DFT results

r2SCAN gives strontium bismuth aluminum oxide (SrBi₂Al₂O₇) (I4/mmm, tetragonal) a total spin moment of 0.00 μB per formula unit.

HSE06 predicts that TaVPt₆ intermetallic (Cmmm, orthorhombic) (remark: another spin order may be lower) has a net magnetic moment of 1.59 μB/formula unit.